Mo2AlB2 in P4/mbm
functional: r²SCAN
magnetic moment: 0.0 Bohr magnetons per atom